First-principles data

When VCr3Mo2Ge2 (C2) is calculated with DFT-HSE06 (remark: doubtful: it includes the strain energy of another functional's geometry), the energy of mixing ΔE_mix (reference states: Cr₃Mo₃Ge₂ and V₃Cr₃Ge₂, both in space group R32) is -2.840 meV atom⁻¹.